sodium (Na) (Im-3m) by r2SCAN+SOC → unit cell volume 75.37 Å³, number of atoms in the cell 2, volume per atom 37.69 Å³
zinc-blende cadmium sulphide (F-43m) by Stillinger-Weber (force field) → unit cell volume (8 atoms) 198.7 Å³
GaGeSb (P-3m1) by PET-MAD-S 1.6 (machine-learned potential) → unit cell volume (6 atoms) 163.1 Å³
Bi2Sb2SeS3Te2 (Pm) by PBE+D3(BJ) → unit cell volume 276.6 Å³, number of formula units Z 1, volume per atom 27.66 Å³
Pt2Al3 (C2/m) by r2SCAN → unit cell volume 159.4 Å³, number of formula units Z 2
AgGaOS (P2_1/c) by HSE06 → unit cell volume 300.0 Å³, number of formula units Z 4
NiPdGe2 (P2_1/m) by SevenNet-0 (machine-learned potential) → unit cell volume (Z = 2) 120.5 Å³
Pt2Si (I4/mmm) by LDA → unit cell volume (Z = 2) 90.60 Å³
Ti5Ge3C (P63/mcm) by r2SCAN → unit cell volume (18 atoms) 259.8 Å³
Sc2Te2S (P21/m) by r2SCAN+rVV10 → unit cell volume (Z = 2) 263.1 Å³
GeSiO4 (I-4) by r2SCAN → unit cell volume 184.0 Å³, number of atoms in the cell 12
HfSi2O6 (C2) by PET-MAD-S 1.6 (machine-learned potential) → unit cell volume 272.4 Å³, number of atoms in the cell 18, volume per atom 15.13 Å³